First-principles data

compound; symmetry; functional; result
VTiNbO6; No. 8; DFT-HSE06; total magnetic moment per formula unit 2.00 μB
Cu2Ga2TaSe5; No. 8; r²SCAN+rVV10; total magnetic moment 0.00 μB/formula unit